First-principles data

| crystal | symmetry | functional | result |
|---|---|---|---|
| monoclinic Li2AlGaTe4 | Pc | PET-OMat-S (machine-learned potential) | shear modulus (VRH average) 13.62 GPa; Hill-averaged Young's modulus 35.05 GPa; νH 0.286; longitudinal wave velocity of the polycrystalline aggregate 3.292 km/s; polycrystalline shear wave velocity 1.801 km/s; θD from elastic constants 191.0 K |
| trigonal Cd3Hg2ZnSe6 | P3m1 | r²SCAN | shear modulus (VRH average) 15.14 GPa; Hill-averaged Young's modulus 41.42 GPa; elastic tensor component C11 71.38 GPa; elastic tensor component C12 43.36 GPa; elastic tensor component C13 38.04 GPa |
| trigonal Ru3PtNi2 | P3m1 | PET-OMat-S (machine-learned potential) | shear modulus (VRH average) 106.4 GPa; Hill-averaged Young's modulus 278.9 GPa; elastic tensor component C11 424.7 GPa; elastic tensor component C12 175.5 GPa; elastic tensor component C13 148.0 GPa; elastic tensor component C33 417.9 GPa |
| TiSi2C3 | Pmm2 | GGA-PBEsol | shear modulus (VRH average) 87.56 GPa; Hill-averaged Young's modulus 229.1 GPa; νH 0.308; longitudinal wave velocity of the polycrystalline aggregate 9.546 km/s; polycrystalline shear wave velocity 5.028 km/s |
| orthorhombic GeSi3C3Sn | Amm2 | PET-OMat-S (machine-learned potential) | shear modulus (VRH average) 88.16 GPa; Hill-averaged Young's modulus 216.1 GPa; νH 0.226; Vickers hardness (empirical model) 13.31 GPa; longitudinal wave velocity of the polycrystalline aggregate 7.411 km/s; polycrystalline shear wave velocity 4.411 km/s |
| tetragonal CsAgO | I4/mmm | PET-OMAD-S (machine-learned potential) | shear modulus (VRH average) 9.87 GPa; Hill-averaged Young's modulus 26.32 GPa; elastic tensor component C11 45.03 GPa; elastic tensor component C12 19.58 GPa; elastic tensor component C13 15.59 GPa; elastic tensor component C33 44.87 GPa |
| hexagonal Zr4In3 | P6/mmm | MACE-MPA-0 (machine-learned potential) | shear modulus (VRH average) 50.59 GPa; Hill-averaged Young's modulus 127.8 GPa; elastic tensor component C11 162.4 GPa; elastic tensor component C12 62.54 GPa; elastic tensor component C13 48.50 GPa; elastic tensor component C33 164.0 GPa |
| orthorhombic Cs2K2H3Br | Pmmm | PET-MAD-S 1.6 (machine-learned potential) | shear modulus (VRH average) 7.37 GPa; Hill-averaged Young's modulus 18.38 GPa; highest Γ-point phonon frequency of the simulation cell 660.8 1/cm; νH 0.247; longitudinal wave velocity of the polycrystalline aggregate 2.876 km/s; polycrystalline shear wave velocity 1.668 km/s |
| tetragonal VMnCd | I4mm | MACE-MPA-0 (machine-learned potential) | shear modulus (VRH average) 56.21 GPa; Hill-averaged Young's modulus 141.0 GPa; elastic tensor component C11 161.1 GPa; elastic tensor component C12 69.60 GPa; elastic tensor component C13 69.48 GPa; elastic tensor component C33 126.0 GPa |
| orthorhombic CoNi5Si6 | Pmm2 | PET-OMat-S (machine-learned potential) | shear modulus (VRH average) 71.70 GPa; Hill-averaged Young's modulus 190.2 GPa; νH 0.326; longitudinal wave velocity of the polycrystalline aggregate 6.665 km/s; polycrystalline shear wave velocity 3.385 km/s; θD from elastic constants 500.1 K |
| hexagonal Nb3Co2Mg3 | P-62m | PET-OMat-S (machine-learned potential) | shear modulus (VRH average) 56.23 GPa; Hill-averaged Young's modulus 145.9 GPa; elastic tensor component C11 191.2 GPa; elastic tensor component C12 74.38 GPa; elastic tensor component C13 93.00 GPa; elastic tensor component C33 178.6 GPa |
| monoclinic Ru2Ir3Co2 | C2/m | PET-OMat-S (machine-learned potential) | shear modulus (VRH average) 163.2 GPa; Hill-averaged Young's modulus 403.6 GPa; νH 0.236; longitudinal wave velocity of the polycrystalline aggregate 5.446 km/s; polycrystalline shear wave velocity 3.201 km/s; θD from elastic constants 445.3 K |
| rhombohedral CuInAl3GaO8 | R3m | MACE-MPA-0 (machine-learned potential) | shear modulus (VRH average) 67.40 GPa; Hill-averaged Young's modulus 178.8 GPa; highest Γ-point phonon frequency of the simulation cell 720.0 1/cm; E_mix (ref. CuInAl4O8 and CuInGa4O8, both F-43m) 2.960 meV per atom; νH 0.326; longitudinal wave velocity of the polycrystalline aggregate 7.114 km/s |
| orthorhombic Ta7W | Cmmm | SevenNet-l3i5 (machine-learned potential) | shear modulus (VRH average) 28.70 GPa; Hill-averaged Young's modulus 82.21 GPa; νH 0.432; longitudinal wave velocity of the polycrystalline aggregate 3.801 km/s; polycrystalline shear wave velocity 1.313 km/s; θD from elastic constants 169.3 K |
| Li2CaGeSe4 | I-42m | PET-OMat-S (machine-learned potential) | shear modulus (VRH average) 14.66 GPa; Hill-averaged Young's modulus 38.59 GPa; elastic tensor component C11 61.77 GPa; elastic tensor component C12 16.07 GPa; elastic tensor component C13 29.77 GPa; elastic tensor component C33 40.75 GPa |
| orthorhombic Cd2Be3S3Se2 | Imm2 | GGA-PBEsol | shear modulus (VRH average) 33.44 GPa; Hill-averaged Young's modulus 87.24 GPa; νH 0.304; longitudinal wave velocity of the polycrystalline aggregate 5.186 km/s; polycrystalline shear wave velocity 2.750 km/s |
| tetragonal La2CuIrAs2O2 | P-4m2 | MACE-MPA-0 (machine-learned potential) | shear modulus (VRH average) 32.51 GPa; Hill-averaged Young's modulus 87.01 GPa; elastic tensor component C11 149.6 GPa; elastic tensor component C12 72.64 GPa; elastic tensor component C13 71.49 GPa; elastic tensor component C33 97.84 GPa |
| MgAl2Se2Te2 | C2 | r²SCAN | shear modulus (VRH average) 19.03 GPa; Hill-averaged Young's modulus 48.24 GPa; νH 0.267; longitudinal wave velocity of the polycrystalline aggregate 3.872 km/s; polycrystalline shear wave velocity 2.182 km/s |
| orthorhombic TaRu3RhAl3 | Amm2 | MACE-MPA-0 (machine-learned potential) | shear modulus (VRH average) 123.2 GPa; Hill-averaged Young's modulus 315.8 GPa; νH 0.282; longitudinal wave velocity of the polycrystalline aggregate 6.454 km/s; polycrystalline shear wave velocity 3.556 km/s; θD from elastic constants 486.8 K |
| Sc2GeN | P63/mmc | PET-OMat-S (machine-learned potential) | shear modulus (VRH average) 75.85 GPa; Hill-averaged Young's modulus 185.9 GPa; elastic tensor component C11 206.6 GPa; elastic tensor component C12 73.31 GPa; elastic tensor component C13 55.53 GPa; elastic tensor component C33 234.2 GPa |
| orthorhombic InGa4As4Sb | Imm2 | PET-MAD-S 1.6 (machine-learned potential) | shear modulus (VRH average) 34.94 GPa; Hill-averaged Young's modulus 87.32 GPa; νH 0.249; Vickers hardness (empirical model) 5.277 GPa; longitudinal wave velocity of the polycrystalline aggregate 4.405 km/s; polycrystalline shear wave velocity 2.545 km/s |
| SmRh | Pm-3m | PET-OMat-S (machine-learned potential) | shear modulus (VRH average) 29.96 GPa; Hill-averaged Young's modulus 81.55 GPa; elastic tensor component C11 155.9 GPa; elastic tensor component C12 68.70 GPa; elastic tensor component C44 23.22 GPa; νH 0.361 |
| rhombohedral Nb2Mn3Sn | R-3m | MACE-MPA-0 (machine-learned potential) | shear modulus (VRH average) 71.51 GPa; Hill-averaged Young's modulus 183.8 GPa; elastic tensor component C11 245.2 GPa; elastic tensor component C12 127.0 GPa; elastic tensor component C13 75.20 GPa; elastic tensor component C33 244.8 GPa |
| tetragonal Fe4Al3GaGe4 | I4mm | SevenNet-l3i5 (machine-learned potential) | shear modulus (VRH average) 33.97 GPa; Hill-averaged Young's modulus 93.66 GPa; highest Γ-point phonon frequency of the simulation cell 294.8 1/cm; E_mix (ref. FeAlGe and FeGaGe, both P4/nmm) -2.393 meV per atom; νH 0.379; longitudinal wave velocity of the polycrystalline aggregate 5.236 km/s |